Calculated properties

Q: What does r2SCAN give for YRuIr2B (P4/mmm)?
A: The absorption cross section per particle volume (C<sub>abs</sub>/V) for a small sphere immersed in water, 400 to 700 nm is 8.3 μm²/μm³ and the absorption cross section per particle volume (C<sub>abs</sub>/V) for a small sphere immersed in water, 700 to 1350 nm is 6.5 μm²/μm³.

Task: estimate the r2SCAN and r2SCAN+rVV10 result for 2H-molybdenum(IV) telluride (P6<sub>3</sub>/mmc).
Answer: maximum polar-mode LO frequency ω<sub>LO</sub> 292 cm^-1

Task: estimate the r2SCAN result for ZnCuHf<sub>4</sub> (P4/mmm) (remark: metallic, and in good metals electrons carry most of the heat).
Answer: electronic part of the thermal conductivity at room temperature derived from the electrical resistivity via the W–F law 17 W/m·K, B/G ratio 1.98, longitudinal acoustic velocity 4.10 km/s, shear-wave speed c<sub>s</sub> 2.25 km/s, Debye velocity 2.51 km/s, T<sub>Debye</sub> 280 K and minimum lattice thermal conductivity 0.67 W/m·K

Q: What does r2SCAN+U give for Ti<sub>3</sub>Ba<sub>3</sub>O<sub>8</sub> (P-1)?
A: The closest Ti–O contact distance is 1.85 angstrom and the closest Ba–O contact distance is 2.80 angstrom.

Q: What does HSE06 give for Mo<sub>3</sub>N (P6<sub>3</sub>22) (on the lattice of Ti3N)?
A: The calculated band gap is 0.00 eV.

Q: What does r2SCAN give for copper(II) uranate (P2<sub>1</sub>/c)?
A: The distance to the convex hull is 9 meV/atom, the E<sub>coh</sub> is 5.86 eV per atom, the D<sub>calc</sub> is 7.72 g/cm3 and the DFT+SOC formation energy is -2.446 eV per atom.

Q: What does HSE06 give for TiNa<sub>2</sub>O<sub>2</sub>F (C2/m)?
A: The calculated minimum vertical gap between the valence and conduction bands is 2.49 eV.

Task: estimate the r2SCAN result for Ba2Pt6GeB (R-3m).
Answer: stiffness matrix element C<sub>11</sub> 148 GPa, stiffness matrix element C<sub>12</sub> 96.7 GPa, stiffness matrix element C<sub>13</sub> 124 GPa, stiffness matrix element C<sub>33</sub> 179 GPa, stiffness matrix element C<sub>44</sub> 41.9 GPa and stiffness matrix element C<sub>14</sub> -8.7 GPa